{"compound": "rhombohedral Sc₂TiVO₆", "space_group": "R3", "method": "r²SCAN+U", "remark": "without LO-TO splitting", "highest phonon wavenumber at q = 0 (without LO–TO splitting) [cm^-1]": 640}
{"compound": "crystalline HfTaN₂–Al₂O₃ interface", "method": "r²SCAN with HSE06 band edges", "remark": "a learned potential made the glass; doubtful", "p-type Schottky barrier height [eV]": 3.662}